DFT results

Within r²SCAN+rVV10, orthorhombic Ba3TlI7 (Cmcm, #63) is found to have a rigidity modulus of 6 GPa and a Young modulus of 15 GPa.
cubic In5Y3O12 (Ia-3d, #230) was studied in r2SCAN meta-GGA, where its rigidity modulus equals 57 GPa and its Young modulus equals 152 GPa.
Within r2SCAN meta-GGA, cubic Na4Ga3Ge3O12BH4 (P-43n, #218) is found to have a rigidity modulus of 21.2 GPa, a Young modulus of 56.1 GPa, a Poisson ratio (ν) of 0.32, a mass density of 3.20 g/cm3, a bulk modulus B of 53.4 GPa and a universal elastic anisotropy (A_U) of 0.52.
Within r2SCAN meta-GGA, A-site-ordered perovskite V4Cu3AgO12 is found to have a rigidity modulus of 115 GPa and a Young modulus of 298 GPa.
Within r2SCAN meta-GGA, WPt5 (Cmmm) is found to have a rigidity modulus of 89.9 GPa, a Young modulus of 243 GPa, a Poisson ratio (ν) of 0.35, a mass density of 20.9 g/cm3, a bulk modulus B of 276 GPa and a universal elastic anisotropy (A_U) of 0.32.
Within r2SCAN meta-GGA, ZrMoN (P4/nmm) is found to have a rigidity modulus of 145 GPa, a Young modulus of 366 GPa, a Poisson ratio (ν) of 0.26, a mass density of 8.27 g/cm3, a bulk modulus B of 257 GPa and a universal elastic anisotropy (A_U) of 0.17.
orthorhombic Cu3TeS2 (Imm2, #44) was studied in r2SCAN meta-GGA, where its rigidity modulus equals 13 GPa and its Young modulus equals 37 GPa.
Within r2SCAN meta-GGA, tetragonal Pd8Ge (I4/mmm, #139) is found to have a rigidity modulus of 29.8 GPa, a Young modulus of 84.8 GPa, a Poisson ratio (ν) of 0.42, a mass density of 11.5 g/cm3, a bulk modulus B of 183 GPa and a universal elastic anisotropy (A_U) of 7.5.
rhombohedral TbTlS2 (R-3m, #166) was studied in r²SCAN+rVV10, where its rigidity modulus equals 30.1 GPa, its Young modulus equals 76.0 GPa, its Poisson ratio (ν) equals 0.26, its mass density equals 6.85 g/cm3, its bulk modulus B equals 52.8 GPa and its universal elastic anisotropy (A_U) equals 0.62.
triclinic MgY3La2 (P-1, #2) was studied in r2SCAN meta-GGA, where its rigidity modulus equals 16.0 GPa, its Young modulus equals 41.4 GPa, its Poisson ratio (ν) equals 0.29, its mass density equals 4.77 g/cm3, its bulk modulus B equals 32.6 GPa and its universal elastic anisotropy (A_U) equals 1.8.
Within r²SCAN+rVV10, tetragonal MnMgTe2 (P-4m2, #115) is found to have a rigidity modulus of 12 GPa and a Young modulus of 34 GPa.
Within r²SCAN+rVV10, Mg2ZnTe3 (Cc) is found to have a rigidity modulus of 16 GPa and a Young modulus of 43 GPa.
Within r²SCAN+rVV10, monoclinic Bi2In2Au3 (C2/m, #12) is found to have a rigidity modulus of 11.9 GPa, a Young modulus of 33.3 GPa, a Poisson ratio (ν) of 0.40, a mass density of 11.9 g/cm3, a bulk modulus B of 52.2 GPa and a universal elastic anisotropy (A_U) of 4.3.
Within r²SCAN+rVV10, orthorhombic HgCaNa2Sb2 (Pmc21, #26) is found to have a rigidity modulus of 18.7 GPa, a Young modulus of 47.7 GPa, a Poisson ratio (ν) of 0.27, a mass density of 5.36 g/cm3, a bulk modulus B of 34.8 GPa and a universal elastic anisotropy (A_U) of 0.31.
orthorhombic yttrium monoaluminate (YAlO3) (Pnma, #62) was studied in r2SCAN meta-GGA, where its rigidity modulus equals 125 GPa and its Young modulus equals 314 GPa.
Within r2SCAN meta-GGA, orthorhombic Sn2AgSe3 (Immm, #71) is found to have a rigidity modulus of 23.3 GPa, a Young modulus of 62.1 GPa, a Poisson ratio (ν) of 0.33, a mass density of 6.60 g/cm3, a bulk modulus B of 60.7 GPa and a universal elastic anisotropy (A_U) of 0.50.
tetragonal AlCr2Si3 (P4mm, #99) was studied in r2SCAN meta-GGA, where its rigidity modulus equals 130 GPa, its Young modulus equals 316 GPa, its Poisson ratio (ν) equals 0.22, its mass density equals 4.92 g/cm3, its bulk modulus B equals 189 GPa and its universal elastic anisotropy (A_U) equals 2.4.
Within r²SCAN+rVV10, SbAs (R3m) is found to have a rigidity modulus of 29.7 GPa, a Young modulus of 72.9 GPa, a Poisson ratio (ν) of 0.23, a mass density of 6.31 g/cm3, a bulk modulus B of 38.1 GPa and a universal elastic anisotropy (A_U) of 3.0. Measurements on SbAs (hexagonal, R-3m) find a density of 6 g/cm³ (298 K).
tetragonal SnPt9Ti2 (P4/mmm, #123) was studied in r2SCAN meta-GGA, where its rigidity modulus equals 88.6 GPa, its Young modulus equals 237 GPa, its Poisson ratio (ν) equals 0.34, its mass density equals 17.6 g/cm3, its bulk modulus B equals 241 GPa and its universal elastic anisotropy (A_U) equals 0.24.
monoclinic FeAg2SbO6 (P21/c, #14) was studied in r²SCAN+U, where its rigidity modulus equals 73.1 GPa, its Young modulus equals 191 GPa, its Poisson ratio (ν) equals 0.30, its mass density equals 7.03 g/cm3, its bulk modulus B equals 161 GPa and its universal elastic anisotropy (A_U) equals 0.08.
Within r2SCAN meta-GGA, Gd2Zn6Ge3 (P-62m) is found to have a rigidity modulus of 57 GPa and a Young modulus of 141 GPa.
hexagonal Sn2Pd4YCa (P-6m2, #187) was studied in r2SCAN meta-GGA, where its rigidity modulus equals 39.3 GPa, its Young modulus equals 103 GPa, its Poisson ratio (ν) equals 0.31, its mass density equals 8.05 g/cm3, its bulk modulus B equals 86.9 GPa and its universal elastic anisotropy (A_U) equals 0.25.
orthorhombic BePd3 (Cmcm, #63) was studied in r2SCAN meta-GGA, where its rigidity modulus equals 39.0 GPa, its Young modulus equals 109 GPa, its Poisson ratio (ν) equals 0.40, its mass density equals 10.4 g/cm3, its bulk modulus B equals 176 GPa and its universal elastic anisotropy (A_U) equals 1.5.
Within r2SCAN meta-GGA, tetragonal Mo5Ge3 (I4/mcm, #140) is found to have a rigidity modulus of 106 GPa, a Young modulus of 275 GPa, a Poisson ratio (ν) of 0.30, a mass density of 9.64 g/cm3, a bulk modulus B of 231 GPa and a universal elastic anisotropy (A_U) of 0.08.